Calculated properties

1. Ba2CoSi2O7 [C2/c]: PBEsol+DMFT at 600 K, paramagnetic largest DMFT instantaneous local moment m_inst along the spin quantisation axis 2.89 μB, maximum single-axis long-lived local moment of the paramagnetic phase from DMFT 2.90 μB, paramagnetic DFT+DMFT gap 4.83 eV